SCAN+rVV10 gives intermetallic BaPt4Al (space group F-43m) a cell volume of 441.7 Å³, a number of formula units Z of 4 and a volume per atom of 18.40 Å³.
PET-MAD-S 1.6 (machine-learned potential) gives intermetallic La2HfRh4Pb3 (space group P-4m2) a cell volume (Z = 1) of 226.7 Å³ and a volume per atom of 22.67 Å³.
DFT (r2SCAN) predicts that Pt2TiGe (platinum titanium germanide) (space group I4/mmm) has a cell volume of 243.5 Å³ and a number of formula units Z of 4.
DFT (r2SCAN) predicts that Ta2VB4 (space group Immm) has a cell volume (14 atoms) of 137.3 Å³ and a volume per atom of 9.810 Å³.
hybrid DFT (HSE06) predicts that Ti5Se4 (space group I4/m) has a cell volume (Z = 2) of 319.9 Å³.
hybrid DFT (HSE06) gives Pb2ZnF6 (lead zinc fluoride) (space group Cmce) a cell volume of 503.3 Å³ and a number of formula units Z of 4.
PBE+D3(BJ) gives Zr2SSe3 (space group P3m1) a cell volume of 141.9 Å³ and a number of formula units Z of 1.
DFT (r2SCAN) gives Co2YB2C (space group I4/mmm) a cell volume (Z = 2) of 128.8 Å³ and a volume per atom of 10.73 Å³.
r2SCAN+rVV10 predicts that HfSeHBr (space group R3m) has a cell volume (hexagonal axes, Z = 3) of 224.4 Å³ and a volume per atom of 18.70 Å³.
r2SCAN+rVV10 predicts that CaMgSb2 (calcium magnesium antimonide) (space group Pnma) has a cell volume of 441.0 Å³, a number of atoms in the cell of 16 and a volume per atom of 27.56 Å³.
DFT (r2SCAN) predicts that Ru2CoNi4 (space group Imm2) (remark: doubtful) has a cell volume (14 atoms) of 161.1 Å³.
r2SCAN+rVV10 predicts that HfS3 (space group P21/m) has a cell volume of 163.5 Å³ and a number of atoms in the cell of 8.
r2SCAN+rVV10 predicts that K2SrGaBr5 (space group Cmc21) has a cell volume (36 atoms) of 1264 Å³.
DFT (PBEsol) gives Ti2C (space group I41/amd) a cell volume (12 atoms) of 156.2 Å³.
DFT (r2SCAN) predicts that Cu2Ba3O4F2 (space group I4/mmm) has a cell volume (22 atoms) of 343.9 Å³.
r2SCAN+SOC predicts that intermetallic Sr2IrPt3Tl4 (space group P-4m2) has a cell volume (10 atoms) of 237.6 Å³.